[SevenNet-0 (machine-learned potential)] triclinic Cd₂SnPbPAs₃ (P1, no. 1): volume of the unit cell (Z = 1) = 237.7 Å³
[r2SCAN meta-GGA] orthorhombic ordered Mg₀.₄Zn₀.₆Se₀.₂S₀.₈ (Imm2, no. 44): volume of the unit cell (20 atoms) = 428.0 Å³
[vdW-DF3-opt1] rhombohedral ScAuS₂ (R-3m, no. 166): volume of the unit cell (hexagonal axes) = 265.3 Å³, number of atoms in the cell = 12
[r2SCAN+rVV10] rhombohedral Cd₃In₂Se₆ (R3, no. 146): volume of the unit cell (hexagonal axes) = 950.4 Å³, number of formula units Z = 3, volume per atom = 28.80 Å³
[MACE-MPA-0 (machine-learned potential)] triclinic CdHg₅S₂Se₄ (P1, no. 1): volume of the unit cell = 354.8 Å³, number of atoms in the cell = 12
[r2SCAN+rVV10] alpha-KrF₂ (I4/mmm, no. 139): volume of the unit cell = 103.9 Å³, number of formula units Z = 2
[r2SCAN meta-GGA] monoclinic Pt₆B (C2/c, no. 15): volume of the unit cell = 402.4 Å³, number of formula units Z = 4
[r2SCAN meta-GGA] orthorhombic Re₂O₇ (P2₁2₁2₁, no. 19): volume of the unit cell = 1058 Å³, number of formula units Z = 8, volume per atom = 14.70 Å³
[r2SCAN meta-GGA] rhombohedral Zr₃O (R32, no. 155): volume of the unit cell (hexagonal axes) = 862.6 Å³, number of formula units Z = 12
[r2SCAN meta-GGA] orthorhombic MgNi (Cmcm, no. 63): volume of the unit cell (8 atoms) = 114.9 Å³, volume per atom = 14.36 Å³
[DFT (PBE)] Pb4SSe3 (P4/mmm): volume of the unit cell = 233.4 Å³, number of formula units Z = 1
[PET-OMat-S (machine-learned potential)] cubic AlP (Pa-3, no. 205): volume of the unit cell = 305.4 Å³, number of formula units Z = 8
[r2SCAN+rVV10] tetragonal Hg₂Ti₂O(PO₄)₂ (I4/m, no. 87): volume of the unit cell (Z = 2) = 474.9 Å³
[r2SCAN+U] orthorhombic V₃O₅F (Pmn2₁, no. 31): volume of the unit cell (18 atoms) = 184.5 Å³
[r2SCAN meta-GGA] cubic CsMnO₂ (Fd-3m, no. 227): volume of the unit cell (Z = 8) = 629.2 Å³
[DFT (PBEsol)] trigonal Zn₂Pb₃SnS₆ (P3m1, no. 156): volume of the unit cell = 263.0 Å³, number of formula units Z = 1
[r2SCAN+U] trigonal KNiFeF₆ (P312, no. 149): volume of the unit cell = 137.4 Å³, number of atoms in the cell = 9
[r2SCAN meta-GGA] hexagonal CePdAl (P-62m, no. 189): volume of the unit cell (Z = 3) = 189.7 Å³, volume per atom = 21.08 Å³
[DFT (PBEsol)] MnPd6In (Cmcm): volume of the unit cell = 481.5 Å³, number of formula units Z = 4
[DFT (PBE)] rhombohedral LaCr₂BO₆ (R32, no. 155): volume of the unit cell (hexagonal axes, 30 atoms) = 320.6 Å³, volume per atom = 10.69 Å³
[r2SCAN meta-GGA] alpha-Na₂MgPb: volume of the unit cell (Z = 2) = 227.7 Å³
[r2SCAN meta-GGA] tetragonal Ru₂Cu₃ (I4/mmm, no. 139): volume of the unit cell (10 atoms) = 124.7 Å³
[PET-MAD-S 1.6 (machine-learned potential)] monoclinic CdZn₂SSe₂ (Cm, no. 8): volume of the unit cell (12 atoms) = 282.8 Å³
[DFT (PBE)] simple cubic Bi: volume of the unit cell = 35.18 Å³, number of atoms in the cell = 1
[HSE06 hybrid DFT] monoclinic Ti₂SO₂ (C2, no. 5): volume of the unit cell (Z = 4) = 260.0 Å³
[r2SCAN meta-GGA] monoclinic HgCd₅Te₆ (Cm, no. 8): volume of the unit cell = 847.3 Å³, number of atoms in the cell = 24, volume per atom = 35.30 Å³
[DFT (PBE)] rhombohedral SnP₂S₆ (R3, no. 146): volume of the unit cell (hexagonal axes, Z = 3) = 734.4 Å³, volume per atom = 27.20 Å³
[r2SCAN meta-GGA] rhombohedral AgCdAl₈ (R3m, no. 160): volume of the unit cell (hexagonal axes, Z = 3) = 499.5 Å³
[r2SCAN meta-GGA] PdBr2 (Pnnm): volume of the unit cell = 177.8 Å³, number of atoms in the cell = 6
[r2SCAN+rVV10] wolframite-type GaTaO₄: volume of the unit cell (12 atoms) = 126.2 Å³, volume per atom = 10.52 Å³
[SevenNet-l3i5 (machine-learned potential)] tetragonal Ru₂CoNi₂Al₅ (P4/mmm, no. 123): volume of the unit cell = 126.4 Å³, number of formula units Z = 1
[r2SCAN meta-GGA] orthorhombic SrCaPb (Pnma, no. 62): volume of the unit cell (Z = 4) = 428.6 Å³